{"compound": "(H3O)Br·H2O", "space_group": "Pmc21", "method": "r²SCAN+rVV10", "density [g/cm³]": 2.22, "energy above competing phases [meV/atom]": 15, "cohesive energy [eV/atom]": 3.27, "experiment": "HBr(H2O)2 (solid, P21/c): density = 2.11 g/cm³ (258 K)"}